Simulation summary

SnNbO₄ [Cm, no. 8] was studied in DFT (r2SCAN), where its E_above_hull equals 103 meV per atom, its cohesive energy equals 5.81 eV atom⁻¹, its crystal density equals 5.76 g cm⁻³ and its E_form (SOC) equals -2.300 eV atom⁻¹.